DFT results

## ordered In0.6Al0.4P (Imm2)
DFT (PBEsol) results
unit cell volume (20 atoms): 463.7 Å³
volume per atom: 23.19 Å³

## Al3As2Sb (P3m1)
DFT (r2SCAN) results
unit cell volume (Z = 1): 150.0 Å³